crystal	space group	method	remark	result	measured
Ba$_{2}$LaF$_{8}$	Immm	r2SCAN	-	ρ$_{calc}$ 5.54 g/cm3	-
Ni$_{0.6}$Fe$_{0.13}$Cr$_{0.05}$Si$_{0.1}$B$_{0.12}$ glass	-	r2SCAN	a learned potential made the glass	density d 7.81 g/cm3	-
Mg$_{3}$Ga$_{2}$O$_{4}$	P$\bar{3}$m1	r2SCAN	-	ρ$_{calc}$ 4.55 g/cm3; E$_{hull}$ (compound itself excluded from the hull) 72 meV atom⁻¹; energy of cohesion 4.77 eV atom⁻¹; density of states at the Fermi energy 0.06 per eV per atom	-
ordered Mg$_{0.5}$Cd$_{0.5}$S	P$\bar{4}$m2	r2SCAN	-	ρ$_{calc}$ 3.477 g/cm3; ⟨d$_{NN}$⟩ 2.476 angstrom; Mg–neighbour distance averaged over the 4 closest atoms 2.454 angstrom; Cd–neighbour distance averaged over the 4 closest atoms 2.542 angstrom	-
BaRh2Ge2As4	P-3m1	r2SCAN	-	ρ$_{calc}$ 7.11 g/cm3; E$_{hull}$ (compound itself excluded from the hull) 240 meV atom⁻¹; energy of cohesion 3.99 eV atom⁻¹; density of states at the Fermi energy 0.47 per eV per atom	-
ZrTaPt	P4/nmm	r2SCAN	-	ρ$_{calc}$ 13.59 g/cm3; ⟨d$_{NN}$⟩ 2.821 angstrom; cell length a 3.195 angstrom; lattice constant c 11.18 angstrom; mean Ta-site bond distance (CN = 14) 2.998 angstrom	-
MgZn2P2	P-3m1	r2SCAN	-	ρ$_{calc}$ 4.17 g/cm3; E$_{hull}$ (compound itself excluded from the hull) -28 meV atom⁻¹; energy of cohesion 2.77 eV atom⁻¹	-
HfSi$_{2}$O$_{6}$	P4$_{2}$/mnm	r2SCAN	-	ρ$_{calc}$ 6.56 g/cm3; E$_{hull}$ (compound itself excluded from the hull) 304 meV atom⁻¹; energy of cohesion 6.64 eV atom⁻¹	-
ScHf$_{2}$B$_{2}$	P4/mbm	r2SCAN	-	ρ$_{calc}$ 9.71 g/cm3; E$_{hull}$ (compound itself excluded from the hull) 171 meV atom⁻¹; energy of cohesion 6.30 eV atom⁻¹; density of states at the Fermi energy 0.58 per eV per atom	-
Na3AgAl4O8	P-4	r2SCAN	-	ρ$_{calc}$ 3.49 g/cm3; E$_{hull}$ (compound itself excluded from the hull) 32 meV atom⁻¹; energy of cohesion 5.32 eV atom⁻¹	-
In$_{4}$Sn$_{3}$O$_{12}$	P$\bar{1}$	r2SCAN+rVV10	-	ρ$_{calc}$ 7.29 g/cm3; E$_{hull}$ (compound itself excluded from the hull) 33 meV atom⁻¹; energy of cohesion 4.80 eV atom⁻¹	In4Sn3O12 (rhombohedral, R-3): density = 7.303 g/cm³ (calculated X-ray density, X-ray diffraction)
Al$_{5}$NP$_{3}$As	Imm2	r2SCAN	-	ρ$_{calc}$ 2.860 g/cm3; ⟨d$_{NN}$⟩ 2.260 angstrom; cell length a 3.764 angstrom; b 3.764 angstrom; lattice constant c 25.96 angstrom; mean Al-site bond distance (CN = 4) 2.297 angstrom	-